DFT results

Calculations on CdAu$_{3}$Y$_{4}$ in P4/mmm, #123 with DFT (r2SCAN) yield a unit-cell volume (Z = 1) of 190.4 Å³ and a volume per atom of 23.80 Å³. Calculations on AuRb$_{5}$O$_{2}$Te in P4/mmm, #123 with MACE-MPA-0 (machine-learned potential) yield a unit-cell volume of 310.2 Å³ and a number of formula units Z of 1. With r2SCAN+rVV10, we obtain for HgLiFrPo$_{2}$ in Cmme, #67 a unit-cell volume (20 atoms) of 771.2 Å³. Calculations on rock-salt titanium(IV) carbide with DFT (PBEsol) yield a unit-cell volume of 79.21 Å³ and a number of atoms in the cell of 8. Calculations on Rb$_{2}$CO$_{3}$ (dirubidium carbonate) in P2$_{1}$/c, #14 with DFT (r2SCAN) yield a unit-cell volume (24 atoms) of 431.3 Å³. Calculations on InAlK$_{2}$Sb$_{2}$ in Cm, #8 with PET-MAD-S 1.6 (machine-learned potential) yield a unit-cell volume of 415.7 Å³ and a number of formula units Z of 2. Calculations on chalcopyrite ZnGeSb$_{2}$ with DFT (PBEsol) yield a unit-cell volume (Z = 4) of 449.2 Å³. Calculations on K2MnS6 in R-3 with DFT (r2SCAN) yield a unit-cell volume (hexagonal axes) of 594.8 Å³ and a number of formula units Z of 3. With DFT (r2SCAN), we obtain for InZnSm$_{2}$ in P4/mmm, #123 a unit-cell volume (Z = 1) of 111.5 Å³. Calculations on Ni3SiO5 in P21/m with r2SCAN+U yield a unit-cell volume (72 atoms) of 681.1 Å³. Calculations on PuTbPBr$_{2}$ in P3m1, #156 with r2SCAN+rVV10 yield a unit-cell volume of 138.1 Å³ and a number of formula units Z of 1. Calculations on Zr2AgAl3 in P63/mmc with DFT (r2SCAN) yield a unit-cell volume (12 atoms) of 214.2 Å³.